Calculated properties

crystal; symmetry; theory; result
Cd2SSe; No. 31; r2SCAN; unit cell volume (8 atoms) 216.9 Å³
SrGe2 (strontium digermanide); No. 74; r2SCAN; "unit cell volume (24 atoms) 615.4 Å³; volume per atom 25.64 Å³"
Ti3Pt5; No. 10; PBEsol; "unit cell volume 119.7 Å³; number of formula units Z 1"
Be3WN4; No. 215; r2SCAN; unit cell volume (8 atoms) 71.52 Å³